DFT results

[DFT (r2SCAN)] CaGe₂O₅ [Pbam, no. 55], point defect Bi(Ca), 1 in 4: substitution energy E_sub = 7.19 eV
[DFT (r2SCAN)] Lu-Fe-Al compound LuFe₄Al₈ [I4/mmm, no. 139]: net spin moment = 0.52 Bohr magnetons per atom
[DFT (r2SCAN)] Li₇N₂I [R3m, no. 160]: average partial charge on lithium by Bader partitioning = 0.86 e, average partial charge on nitrogen by Bader partitioning = -2.49 e, average partial charge on iodine by Bader partitioning = -1.01 e
[AM05] Nb-Rh compound NbRh [P4/mmm, no. 123], point defect Mn(Nb), 1 in 16 (remark: doubtful: it includes the strain energy of another functional's geometry): substitution energy E_sub = 0.40 eV
[r2SCAN+U] Ni-diopside (NiCaSi₂O₆), at 300 K: frequency at which the normalised accumulated lattice thermal conductivity for 100 nm crystallites reaches 50% = 120 cm-1, frequency at which the normalised accumulated lattice thermal conductivity for 100 nm crystallites reaches 90% = 315 cm-1
[DFT (r2SCAN)] SrSiO₃ (strontium metasilicate) [Pna2₁, no. 33], at 600 K: lattice thermal conductivity κL in the a direction = 2.2 W m⁻¹ K⁻¹, lattice thermal conductivity along the b axis = 1.2 W m⁻¹ K⁻¹, phonon thermal conductivity parallel to c = 2.6 W m⁻¹ K⁻¹
[DFT (r2SCAN)] Ti-Pd-Cu compound TiPdCu [Pnma, no. 62]: magnitude of e²qQ/h at the Pd site = 95.7 MHz, highest zero-field quadrupole resonance frequency of the Pd nuclei = 28.1 MHz, Vzz(Cu) = -1.19 ×10²¹ V/m², η of the EFG at Cu = 0.03, magnitude of e²qQ/h at the Cu site = 6.31 MHz, highest zero-field quadrupole resonance frequency of the Cu nuclei = 3.15 MHz
[r2SCAN+rVV10] ordered Sb₂Se₁.₅S₁.₅ [P2₁/m, no. 11]: mean Bader atomic volume of antimony = 23.1 Å3, mean Bader atomic volume of selenium = 30.7 Å3, mean Bader atomic volume of sulfur = 26.6 Å3
[DFT (r2SCAN)] LiB₁₅ (lithium boride) [Imma, no. 74]: plasma frequency = 0.82 eV, vF,rms = 3.07 ×10⁵ m/s, λ × ρ0 = 240 ×10⁻¹⁶ Ω m², minimum unscreened plasma frequency = 0.73 eV, ωp,max = 0.87 eV, figure of merit ρλ along the optimal transport axis = 213 ×10⁻¹⁶ Ω m²
[DFT (r2SCAN)] Sr₂SnN₂ (strontium tin nitride) [Cmce, no. 64], at 300 K: cubic anharmonicity of the forces at classical thermal amplitudes as a percentage of the harmonic term = 19, percent of heat-carrying phonon scattering due to four-phonon processes = 8, Wigner coherence term as a percentage of total κL = 6
[DFT (r2SCAN)] LaAg₅F₈ (lanthanum silver fluoride) [I4̄m2, no. 119] (remark: signs depend on the cell's orientation): ionic part of the EO coefficient r13 = -0.02 pm/V, ionic part of the EO coefficient r51 = -0.21 pm/V
[DFT (r2SCAN)] ordered Ba₀.₅Sr₀.₅In₂ [P6̄m2, no. 187]: abs. cross section per particle volume (small sphere in water, 400–700 nm) = 16 μm²/μm³, abs. cross section per particle volume (small sphere in water, 700–1350 nm) = 1.9 μm²/μm³
[r2SCAN+rVV10] BaGa₂Se₄ (barium gallium selenide) [Cccm, no. 66], at 600 K: lattice thermal conductivity κL in the a direction = 2.0 W m⁻¹ K⁻¹, lattice thermal conductivity along the b axis = 0.98 W m⁻¹ K⁻¹, phonon thermal conductivity parallel to c = 0.81 W m⁻¹ K⁻¹
[DFT (r2SCAN)] Rb2GdDyO4 [P-3m1] (remark: 4f levels left out): ΔE_hull = 2 meV per atom, mass density = 6.64 g/cm³, M_tot (excl. Dy 4f) = 0.00 μB per formula unit
[hybrid DFT (HSE06)] diamond cubic silicon [Fd3̄m, no. 227], Fᵢ–S(Si) complex: pairing energy for S(Si)⁰ + Fᵢ¹⁺ -> (S(Si)-Fᵢ)¹⁺ (energy cost of separating the pair) = 1.95 eV, pairing energy for S(Si)¹⁺ + Fᵢ¹⁻ -> (S(Si)-Fᵢ)⁰ (energy cost of separating the pair) = 1.58 eV
[DFT (r2SCAN)] TaCoB [Pmmn]: mean Bader atomic volume of tantalum = 12.0 Å3, mean Bader atomic volume of cobalt = 10.7 Å3, mean Bader atomic volume of boron = 9.8 Å3
[r2SCAN+U] Ba₃Mn₂ZrO₉ (barium manganese zirconium oxide) [P6₃/mmc, no. 194], at 300 K: frequency at which the normalised accumulated lattice thermal conductivity for 100 nm crystallites reaches 50% = 77 cm-1, frequency at which the normalised accumulated lattice thermal conductivity for 100 nm crystallites reaches 90% = 316 cm-1
[r2SCAN+rVV10] ZrS₂ (zirconium disulfide) [I4/m, no. 87]: basal-plane hole effective mass = 0.69 m0, hole mass parallel to the c-axis = 1.1 m0
[DFT-LDA] GaAlO₃ (gallium aluminum oxide) [P2₁/m, no. 11]: frequency of the lowest Γ-point optical mode (negative values denote imaginary frequencies) = 113.7 cm-1
[DFT (r2SCAN)] Ca-Pd-Bi compound Ca₂Pd₉Bi [P4/mmm, no. 123], point defect Pt(Pd) (site 1 of 4), 1 in 18: D(E) averaged from about 0.4 eV below to about 0.4 eV above EF = 0.604 states/eV per atom
[r2SCAN+U] Na4ZnO3 [Cc]: heat of formation = -1.51 eV/atom
[r2SCAN+rVV10] Cd3GeCl8 [R-3m]: ΔE_hull = 27 meV per atom, atomisation energy per atom = 2.83 eV/atom, mass density = 3.85 g/cm³
[DFT (r2SCAN)] VTl₂Se₂F [P2₁/m, no. 11]: theoretical band gap = 0.39 eV
[r2SCAN+U] MgFeVP₄O₁₄ [P1, no. 1]: dNN(P–O) = 1.50 Å, dNN(Fe–O) = 1.91 Å, dNN(V–O) = 1.91 Å, dNN(Mg–O) = 2.01 Å
[r2SCAN+rVV10] PbS(110) on a HfSiO₄(100) substrate: work of separation = 0.93 J/m^2, minimum interfacial distance = 2.29 Å, potential step due to the interface dipole = -0.98 eV
[r2SCAN+rVV10] tetragonal HfO₂(001) on a cubic C(100) substrate: minimum interfacial distance = 1.43 Å, potential step due to the interface dipole = -1.02 eV
[hybrid DFT (HSE06)] InₓDy₁₋ₓTaO₄ (x = 0.25) [P2/c, no. 13], random solid solution (remark: 4f levels left out): theoretical band gap = 5.52 eV
[DFT (PBEsol)] Ti3MoAl4 [C2/m]: frequency of the lowest Γ-point optical mode (negative values denote imaginary frequencies) = 128.3 cm-1, λe-ph = 0.409, mean free path of electrons at 300 K = 5.047 nm
[hybrid DFT (HSE06)] IrSbS [Pbca, no. 61]: theoretical band gap = 2.09 eV
[r2SCAN+rVV10] Fm-3m KF(100) on Pnma LaBO3(101): work of separation = 0.749 J/m^2, minimum interfacial distance = 2.44 Å, potential step due to the interface dipole = -1.18 eV
[DFT (r2SCAN)] Sr-Ir-Ag-Sn compound Sr₂Ir₃AgSn₄ [P4̄m2, no. 115]: dNN(Ir–Sn) = 2.61 Å, dNN(Ag–Sn) = 2.71 Å, dNN(Sr–Sn) = 3.51 Å
[HSE06 + SOC] Pb₂SiO₄ (lead orthosilicate) [P1̄, no. 2], hole transport: absolute Seebeck coefficient S(T = 300 K) at doping level N = 1e+18 cm⁻³ = 576 μV K⁻¹, absolute Seebeck coefficient S(T = 300 K) at doping level N = 1e+19 cm⁻³ = 379 μV K⁻¹, absolute Seebeck coefficient S(T = 300 K) at doping level N = 1e+20 cm⁻³ = 194 μV K⁻¹, absolute Seebeck coefficient S(T = 300 K) at doping level N = 1e+21 cm⁻³ = 67 μV K⁻¹